Computed values

- iridium/zinc sulfide (001) interface: r²SCAN interface energy 2.02 J/m²
- PtAu2F8 in P-1: r²SCAN+rVV10 rms displacement along one axis at 0 K (Pt) 0.032 Å, rms displacement along one axis at 0 K (Au) 0.033 Å, rms displacement along one axis at 0 K (F) 0.065 Å
- ZnAlSbTe in R3m, at 300 K: r²SCAN+rVV10 median free path (heat carriers) 98 nm, median speed (heat carriers) 2.1 km/s, median lifetime (heat carriers) 46 ps
- SrPt2InSb in P2_1/m: r²SCAN mean Bader basin volume (Sr) 19.1 Å³, mean Bader basin volume (Pt) 26.6 Å³, mean Bader basin volume (In) 20.9 Å³, mean Bader basin volume (Sb) 22.7 Å³
- C12H16Cl4N2Pd in C2/m: r²SCAN+rVV10 energy above hull 138 meV/atom, cohesive energy 4.50 eV/atom, density 1.85 g/cm³
- MoZn2Ga in P4/mmm: r²SCAN density 8.60 g/cm³, energy above competing phases 84 meV/atom, cohesive energy 2.91 eV/atom, states at Fermi level 0.50 per eV per atom
- AgAl in R-3m: r²SCAN mean Bader basin volume (Ag) 18.8 Å³, mean Bader basin volume (Al) 14.3 Å³
- K2WO4 in C2/m, valence-band holes: r²SCAN + spin-orbit coupling Seebeck coefficient at 300 K (doping 1e+18 per cm³) 648 μV/K, Seebeck coefficient at 300 K (doping 1e+19 per cm³) 450 μV/K, Seebeck coefficient at 300 K (doping 1e+20 per cm³) 256 μV/K, Seebeck coefficient at 300 K (doping 1e+21 per cm³) 89 μV/K